compound & symmetry & functional & result \\
\hline
C$_{14}$H$_{18}$O$_3$ & P1 & r2SCAN+SOC & spin splitting of the valence band 2 meV; spin splitting of the conduction band 0.00 meV \\
Sc$_2$InIO$_8$ & Cmmm & r2SCAN+SOC & spin splitting of the valence band 0.00 meV; valence-band spin-splitting coefficient α 0.00 eV Å; spin splitting of the conduction band 0.00 meV; SOC-induced spin-splitting parameter α (conduction band) 0.00 eV Å \\
Rb2CdSnBr6 & R-3 & r2SCAN+SOC & spin splitting of the valence band 0.00 meV; valence-band spin-splitting coefficient α 0.00 eV Å; spin splitting of the conduction band 0.00 meV; SOC-induced spin-splitting parameter α (conduction band) 0.00 eV Å \\
TlAgGa2Cl8 & R-3 & r2SCAN+SOC & spin splitting of the valence band 0.00 meV; valence-band spin-splitting coefficient α 0.00 eV Å; spin splitting of the conduction band 0.00 meV; SOC-induced spin-splitting parameter α (conduction band) 0.00 eV Å \\
BiGa$_2$BO$_6$ & C2/c & r2SCAN+SOC & spin splitting of the valence band 0.00 meV; valence-band spin-splitting coefficient α 0.00 eV Å; spin splitting of the conduction band 0.00 meV; SOC-induced spin-splitting parameter α (conduction band) 0.00 eV Å \\
Cs2SnTe3O12 & R-3m & r2SCAN+SOC & spin splitting of the valence band 0.00 meV; valence-band spin-splitting coefficient α 0.00 eV Å; spin splitting of the conduction band 0.00 meV; SOC-induced spin-splitting parameter α (conduction band) 0.00 eV Å \\
W2MoTe6 & P3m1 & r2SCAN+SOC & spin splitting of the valence band 17 meV; spin splitting of the conduction band 36 meV \\
ZnGeF$_6$ & Fm$\bar{3}$m & r2SCAN+SOC & spin splitting of the valence band 0.00 meV; valence-band spin-splitting coefficient α 0.00 eV Å; spin splitting of the conduction band 0.00 meV; SOC-induced spin-splitting parameter α (conduction band) 0.00 eV Å \\
Sr$_2$NH & Fd$\bar{3}$m & r2SCAN+SOC & spin splitting of the valence band 0.00 meV; valence-band spin-splitting coefficient α 0.00 eV Å; spin splitting of the conduction band 0.00 meV; SOC-induced spin-splitting parameter α (conduction band) 0.00 eV Å \\
CaZrS$_3$ & Pnma & r2SCAN+SOC & spin splitting of the valence band 0.00 meV; valence-band spin-splitting coefficient α 0.00 eV Å; spin splitting of the conduction band 0.00 meV; SOC-induced spin-splitting parameter α (conduction band) 0.00 eV Å \\
Cu2Cd3P10 & R3m & r2SCAN+SOC & spin splitting of the valence band 23 meV; spin splitting of the conduction band 0.00 meV; SOC-induced spin-splitting parameter α (conduction band) 0.06 eV Å \\
Ba2LuAuO6 & Fm-3m & r2SCAN+SOC & spin splitting of the valence band 0.00 meV; valence-band spin-splitting coefficient α 0.00 eV Å; spin splitting of the conduction band 0.00 meV; SOC-induced spin-splitting parameter α (conduction band) 0.00 eV Å \\
WMn$_2$P$_{12}$ & C2/c & r2SCAN+SOC & spin splitting of the valence band 0.00 meV; valence-band spin-splitting coefficient α 0.00 eV Å; spin splitting of the conduction band 0.00 meV; SOC-induced spin-splitting parameter α (conduction band) 0.00 eV Å \\
KAuSe & Cmcm & r2SCAN+SOC & spin splitting of the valence band 0.00 meV; valence-band spin-splitting coefficient α 0.00 eV Å; spin splitting of the conduction band 0.00 meV; SOC-induced spin-splitting parameter α (conduction band) 0.00 eV Å \\
ZnGaON & Pmc21 & r2SCAN+SOC & spin splitting of the valence band 3 meV; spin splitting of the conduction band 0.00 meV \\
PbIn2S4 & Pnma & r2SCAN+SOC & spin splitting of the valence band 0.00 meV; valence-band spin-splitting coefficient α 0.00 eV Å; spin splitting of the conduction band 0.00 meV; SOC-induced spin-splitting parameter α (conduction band) 0.00 eV Å \\
KBeP & C2/m & r2SCAN+SOC & spin splitting of the valence band 0.00 meV; valence-band spin-splitting coefficient α 0.00 eV Å; spin splitting of the conduction band 0.00 meV; SOC-induced spin-splitting parameter α (conduction band) 0.00 eV Å \\
MgIn$_2$S$_4$ & R$\bar{3}$m & r2SCAN+SOC & spin splitting of the valence band 0.00 meV; valence-band spin-splitting coefficient α 0.00 eV Å; spin splitting of the conduction band 0.00 meV; SOC-induced spin-splitting parameter α (conduction band) 0.00 eV Å \\
CaPt(PO$_4$)$_2$ & P$\bar{3}$ & r2SCAN+SOC & spin splitting of the valence band 0.00 meV; valence-band spin-splitting coefficient α 0.00 eV Å; spin splitting of the conduction band 0.00 meV; SOC-induced spin-splitting parameter α (conduction band) 0.00 eV Å \\
RbAu & Pm-3m & r2SCAN+SOC & spin splitting of the valence band 0.00 meV; valence-band spin-splitting coefficient α 0.00 eV Å; spin splitting of the conduction band 0.00 meV; SOC-induced spin-splitting parameter α (conduction band) 0.00 eV Å \\
IrP$_3$O$_9$ & Cc & r2SCAN+SOC & spin splitting of the valence band 11 meV; valence-band spin-splitting coefficient α 0.07 eV Å; spin splitting of the conduction band 0.00 meV \\
monoclinic BaSi$_2$O$_5$ & - & r2SCAN+SOC & spin splitting of the valence band 0.00 meV; valence-band spin-splitting coefficient α 0.00 eV Å; spin splitting of the conduction band 0.00 meV; SOC-induced spin-splitting parameter α (conduction band) 0.00 eV Å \\
Ta2RuPtSn2 & I-42d & r2SCAN+SOC & spin splitting of the valence band 51 meV; valence-band spin-splitting coefficient α 0.27 eV Å; spin splitting of the conduction band 0.00 meV \\
C$_{14}$H$_{16}$CdN$_2$O$_6$S & C2/c & r2SCAN+SOC & spin splitting of the valence band 0.00 meV; valence-band spin-splitting coefficient α 0.00 eV Å; spin splitting of the conduction band 0.00 meV; SOC-induced spin-splitting parameter α (conduction band) 0.00 eV Å \\